| Formula | Space group | Case | Functional | Remark | Result |
|---|---|---|---|---|---|
| delafossite CuInO₂ | - | - | r²SCAN | - | electron Frohlich coupling 0.853; electron polaron binding 52 meV; electron polaron mass 0.59 m_e; hole Frohlich coupling 2.38; hole polaron binding 151 meV; hole polaron mass 5.2 m_e |
| Nd2ZrSe5 | Pnma | - | r2SCAN shifted to the HSE06 gap | 4f levels left out | computed onset above band gap 0.52 eV; onset of direct absorption at 10 per μm 2.51 eV; direct absorption at 589 nm 2.2 per μm; efficiency of an ideal solar cell 0.5 μm thick by direct absorption 18.7 % |
| C₁₄H₂₂N₈O₁₂ | P-1, triclinic | - | HSE06 | - | computed band gap 4.2 eV |
| AlF₃(01-12)/Ca₂Ge(001) interface | - | - | r2SCAN+rVV10 | - | work of separation 0.81 J/m²; shortest distance across 2.23 Å; interface dipole 2.76 eV |
| TiPdAl | P-62m, hexagonal | - | LDA | - | density of states within about 0.2 eV of the Fermi level 0.754 states/eV per atom |
| LaYSb | I4/mmm | - | r2SCAN+rVV10 | - | net moment 0.2 μB per atom |
| Ti₃AlC₂(0001)/hexagonal MoS₂(0001) interface | - | - | r2SCAN+rVV10 | this method failed a lab check: work of separation | work of separation 2.99 J/m² |
| Ti6GeSb2 | P-62m | - | r²SCAN | - | volume 18 Å³ per atom |
| WVO₄ | I4₁md, tetragonal | +3% [100] uniaxial strain | MACE-MPA-0 (machine-learned potential) | - | volume 12 Å³ per atom |
| Ba0.35Ca0.65WO4 | C2/c | random alloy | HSE06 | - | computed band gap with spin-orbit coupling 5.84 eV; computed gap bowing 0.25 eV |
| Ge2BiGaTe5 | Cm | - | HSE06 | - | computed smallest direct gap 0.688 eV; hole mass (harmonic mean over directions) 0.160 m_e |
| SmMn₆Sn₆ | P6/mmm, hexagonal | - | r²SCAN | - | states at the Fermi level per eV per atom of its element (Sm 5d) 0.68; states at the Fermi level per eV per atom of its element (Mn 3d) 0.63; states at the Fermi level per eV per atom of its element (Sn 5s) 0.057; states at the Fermi level per eV per atom of its element (Sn 5p) 0.28 |
| zinc-blende InP | - | O-O pair (O_P–O_P) | HSE06 | shallow levels aren't counted | highest stable charge 2 e; lowest stable charge 0 e |
| Ca₂BN₂H | Pnma, orthorhombic | temp. 300 K | r²SCAN | - | lattice thermal conductivity 4.6 W/(m K); isotopically pure lattice thermal conductivity 4.7 W/(m K); lattice thermal conductivity in 100 nm grains 3.7 W/(m K); lattice thermal diffusivity 2.3 mm²/s; isochoric heat capacity 1.97 MJ/(m³ K); heat capacity weighted anharmonic linewidth percent of frequency 1.9 |
| BaYIn | P4/nmm | - | r²SCAN | - | electrons per atom (filled shells, Ba 5p) 6.0; band centre from the Fermi level (filled shells, Ba 5p) -14.40 eV; electrons per atom (filled shells, Y 4d) 1.9; band centre from the Fermi level (filled shells, Y 4d) -1.42 eV; electrons per atom (filled shells, In 5s) 1.4; band centre from the Fermi level (filled shells, In 5s) -5.30 eV |
| Li₄GdUO₆ | C2, monoclinic | - | r2SCAN+U shifted to the HSE06 gap | - | onset of direct absorption at 1 per μm 3.95 eV; computed onset above band gap 0.02 eV; onset of direct absorption at 10 per μm 5.54 eV; direct absorption at 589 nm 0.00 per μm; efficiency of an ideal solar cell 0.5 μm thick by direct absorption 0.0 % |
| ZnO(000-1)–ScNiGa₂ interface | - | - | r²SCAN | - | interface energy -2.97 J/m² |
| EuSe₂O₅ | P-1, triclinic | - | r²SCAN | - | states at the Fermi level per eV per atom of its element (Eu 5d) 0.020; states at the Fermi level per eV per atom of its element (Eu 4f) 5.27; states at the Fermi level per eV per atom of its element (Se 4p) 0.026; states at the Fermi level per eV per atom of its element (O 2p) 0.032 |
| CsTlCdCl₆ | P312, trigonal | - | r2SCAN+rVV10 | - | nearest neighbours (Tl–Cl) 2.60 Å; nearest neighbours (Cd–Cl) 2.63 Å; nearest neighbours (Cs–Cl) 3.43 Å |
| ScMo₆S₈ | P1, triclinic | - | r²SCAN | - | plasma frequency 1.25 eV; rms Fermi velocity 1.46 ×10⁵ m/s; resistivity times mean free path 48.6 ×10⁻¹⁶ Ω m²; lowest plasma frequency 1.13 eV; highest plasma frequency 1.35 eV; resistivity times mean free path along best axis 43.6 ×10⁻¹⁶ Ω m² |
| La₅Cu₂Au₃Al₁₅ | I4mm, tetragonal | - | r²SCAN | - | permittivity at 633 nm (ε1) -3.5; permittivity at 633 nm (ε2) 26 |
| Ti₃Ru₂Rh | P4/mmm, tetragonal | - | r²SCAN | - | states at the Fermi level per eV per atom of its element (Ti 3d) 0.57; states at the Fermi level per eV per atom of its element (Ru 4d) 0.22; states at the Fermi level per eV per atom of its element (Rh 4d) 0.64 |
| NiPSe₄ | C2/m, monoclinic | - | r2SCAN+rVV10 | - | elastic constant (C44) 47.6 GPa; elastic constant (C55) 28.2 GPa; elastic constant (C66) 10.1 GPa; elastic constant (C15) -12.7 GPa; elastic constant (C25) -9.2 GPa; elastic constant (C35) -37.8 GPa |
| O-terminated diamond(001)–Os interface | - | - | r²SCAN | - | interface energy 1.18 J/m² |